Computed values

- Y2Ni2Cu3 (space group #12): DFT (r2SCAN) volume of the unit cell 225.2 Å³, number of atoms in the cell 14, volume per atom 16.09 Å³
- SnCl4·8H2O (space group #15): r2SCAN+rVV10 volume of the unit cell (Z = 4) 1282 Å³
- Sr3GaO (space group #221): hybrid DFT (HSE06) volume of the unit cell (5 atoms) 135.8 Å³, volume per atom 27.15 Å³
- AgY3S3TeSe (space group #174): PET-OMAD-S (machine-learned potential) volume of the unit cell 325.3 Å³, number of formula units Z 1, volume per atom 36.14 Å³
- BaAg2SnS4 (space group #23): r2SCAN+rVV10 volume of the unit cell 395.7 Å³, number of formula units Z 2
- Mn2Sb2O5 (space group C2): r2SCAN+U volume of the unit cell 320.0 Å³, number of atoms in the cell 18
- CuVF7 (space group #11): r2SCAN+U volume of the unit cell (18 atoms) 252.9 Å³, volume per atom 14.05 Å³
- Li3In5O9 (space group #8): DFT (r2SCAN) volume of the unit cell (34 atoms) 398.1 Å³
- La3SbAs2 (space group #71): hybrid DFT (HSE06) volume of the unit cell 375.5 Å³, number of atoms in the cell 12
- Pb2TiSnO6 (space group #123): DFT (PBEsol) volume of the unit cell 128.1 Å³, number of formula units Z 1, volume per atom 12.81 Å³
- CdBe4STe4 (space group #44): MACE-MPA-0+D3(BJ) (machine-learned potential) volume of the unit cell (Z = 2) 450.8 Å³
- NaIn3Cr2Cl9 (space group #12): r2SCAN+U+rVV10 volume of the unit cell 733.8 Å³, number of formula units Z 2
- Sr3GeO (space group Pnma): DFT (r2SCAN) volume of the unit cell (20 atoms) 518.1 Å³
- Lu2TeO6 (space group #150): DFT (r2SCAN) volume of the unit cell 353.2 Å³, number of formula units Z 3, volume per atom 13.08 Å³
- CoPt2Pd5 (space group #139): MACE-MPA-0 (machine-learned potential) volume of the unit cell 240.3 Å³, number of atoms in the cell 16
- TaCo3B2 (space group #191): DFT-LDA volume of the unit cell (Z = 1) 56.41 Å³
- Ta4WCr3N4 (space group #38): DFT (r2SCAN) volume of the unit cell 273.1 Å³, number of atoms in the cell 24, volume per atom 11.38 Å³
- Rb2Pd3S4 (space group #70): MACE-MPA-0 (machine-learned potential) volume of the unit cell 1885 Å³, number of atoms in the cell 72
- HgScF3 (space group #221): rev-vdW-DF2 volume of the unit cell (Z = 1) 74.95 Å³
- YbPuGe2O7 (space group C2): r2SCAN+U volume of the unit cell (Z = 2) 315.5 Å³, volume per atom 14.34 Å³
- Sb2F5 (space group P2): r2SCAN+rVV10 volume of the unit cell (70 atoms) 1177 Å³
- ZrTi2C (space group #65): DFT (r2SCAN) volume of the unit cell (8 atoms) 127.5 Å³, volume per atom 15.94 Å³
- LiZrIrSn (space group F-43m): DFT (PBE) volume of the unit cell 273.3 Å³, number of formula units Z 4, volume per atom 17.08 Å³
- pyrite-type PtSb2 (space group #205): OFR2 volume of the unit cell (12 atoms) 270.2 Å³, volume per atom 22.52 Å³